Mn2Fe7Si3 (Cmcm), (010) surface by RPBE => adsorption energy of whole N2 in RPBE -0.36 eV